DFT results

| compound | space group | case | method | remark | result |
|---|---|---|---|---|---|
| InWO2 | C2/m | - | r²SCAN+U | - | E_f -1.33 eV/atom |
| Cu₂GeTe₃ | Imm2 | neutral Cu vacancy, at the Cu-rich extreme | r²SCAN+rVV10 | - | E_f (unrelaxed) 0.40 eV; net moment change 0.0 μB |
| In5As3Se3 | Cm | - | a search for surface states (r²SCAN) | may differ on a face or cut of like energy | theoretical energy range of the band gap covered by surface states 0.00 eV; theoretical extent of occupied surface states into the band gap 0.00 eV; theoretical extension of empty surface states into the gap from the conduction band edge 0.00 eV |
| ZnCrF₇ | Imma | - | DFT-HSE06 | - | theoretical electronic band gap 2.08 eV |
| KTmS2 | R-3m | - | DFT-HSE06 | - | ε_∞ 4.31; n 2.08; birefringence 0.220; reflectance in the transparent region below the gap 0.122; electronic polarizability 12.5 Å³ per formula unit |
| Cs₂NaCaF₆ | Fm3̄m | - | DFT-r2SCAN | - | Ca 3d PDOS at E_F (states/eV/Ca atom) 0.018; F 2p PDOS at E_F (states/eV/F atom) 2.24 |
| Cu2MgSnTe4 | I-4 | Mg vacancy, in the growth that favours it most | r²SCAN+rVV10 with HSE06 band edges | further charges may be stable | E_form (E_F at midgap) 0.92 eV |
| SrCaY4S8 | R3m | - | r²SCAN+rVV10 | - | pressure derivative of the band gap -22.9 meV/GPa; theoretical volume deformation potential of the band gap a_V 1.41 eV; theoretical dE_g^dir/d ln V 1.41 eV; bulk modulus 61.6 GPa |
| Cd₃HgS₃Te | Pmm2 | - | Stillinger-Weber (force field) | without LO-TO splitting | highest phonon wavenumber at q = 0 (without LO–TO splitting) 376 cm⁻¹ |
| Ti₂FeCo | P4/mmm | - | DFT-r2SCAN | - | interband ε_2 averaged over 800–2500 nm 18 |
| CoGe₂F₆ | P1̄ | - | evGW0@r²SCAN | - | theoretical electronic band gap 6.26 eV |
| Ca₂Sb₂O₇ | Imma | Co replacing Sb, Wyckoff 4d, x = 0.25, y = 0.25, z = 0.75 | r²SCAN with HSE06 band edges | further charges may be stable | PL FWHM (300 K, hole capture, initial charge -2) 0.56 eV |
| Mg₃MnAu₆ | P2₁/m | - | DFT-r2SCAN | - | volume per atom 17.3 A^3/atom |
| Sr9Sn3N2 | P-3m1 | - | DFT-r2SCAN | - | V_zz(N) 0.16 ×10²¹ V/m²; (V_xx − V_yy)/V_zz at the N site 0.00; N quadrupolar coupling magnitude 0.080 MHz; highest zero-field quadrupole resonance frequency of the N nuclei 0.060 MHz |
| α-Al2O3 | R-3c | interstitial N | r²SCAN with HSE06 band edges | further charges may be stable | unpaired-electron count n_unp at a net charge of +3 0.00; unpaired-electron count n_unp at a net charge of +2 1; unpaired-electron count n_unp at a net charge of 0 1; unpaired-electron count n_unp at a net charge of -1 0.00; unpaired-electron count n_unp at a net charge of -3 0.00 |
| Rb₂PbThSe₄ | P2/m | - | r²SCAN+rVV10 | - | convex hull distance ΔE_hull 0.0 meV/atom; E_coh per atom 4.28 eV/atom; calculated density 5.83 g/cm^3; energy of formation including the spin-orbit interaction -1.514 eV/atom |
| LaGaN | Cmcm | - | DFT-r2SCAN | - | G 53.2 GPa; modulus of elasticity 136 GPa; Poisson coefficient 0.28; calculated density 6.75 g/cm^3; bulk modulus 94.1 GPa |
| Hf₂V₄Cu₃C₃ | C2/c | - | DFT-r2SCAN | - | bandgap calculated with spin–orbit coupling (SOC) 0.00 eV |
| MnAu₃Zn | P2₁/m | - | DFT-r2SCAN | - | avg. Bader charge (Mn) 1.03 e; avg. Bader charge (Au) -0.54 e; avg. Bader charge (Zn) 0.60 e |
| AgCu2SbS4 | I-42m | holes | r²SCAN+SOC | The undoped crystal's own electrons and holes change the coefficient by 10 μV/K or more up to 10¹⁹ per cm³ at 300 K, up to 10²⁰ at 600 K and up to 10²⁰ at 900 K, and the second set's often at heavier doping and lower temperature too. Those values, of which some even have their sign reversed, hang on the gap, and on giving electrons and holes the same relaxation time. r2SCAN usually makes a gap too narrow. HSE06 gives these bands a gap of 0.72 eV | maximum S²σ/τ at 300 K for abs(S) ≥ 100 μV/K 14 ×10¹⁰ W/(m K² s) |
| BaAc₂TiN₄ | Cmcm | - | DFT-r2SCAN | - | convex hull distance ΔE_hull 50 meV/atom; E_coh per atom 5.47 eV/atom; calculated density 7.28 g/cm^3; energy of formation including the spin-orbit interaction -1.360 eV/atom |
| rock-salt YAs | Fm3̄m | - | r²SCAN with the coupling to phonons | - | Sommerfeld coefficient γ (r2SCAN, SOC-corrected where applicable) 0.39 mJ/(mol K²) |
| Fe₂Ni₉Zn | P4/mmm | - | DFT-r2SCAN | - | hyperbolic spectral bandwidth Δ(ħω) 0.00 eV; interband ε_2 averaged over 800–2500 nm 36 |
| V₃Ir₂Ga₃ | P6̄2m | - | DFT-r2SCAN | - | V_zz(V) 6.12 ×10²¹ V/m²; (V_xx − V_yy)/V_zz at the V site 0.41; V quadrupolar coupling magnitude 7.70 MHz; highest zero-field quadrupole resonance frequency of the V nuclei 1.62 MHz; V_zz(Ga) -8.13 ×10²¹ V/m²; (V_xx − V_yy)/V_zz at the Ga site 0.38 |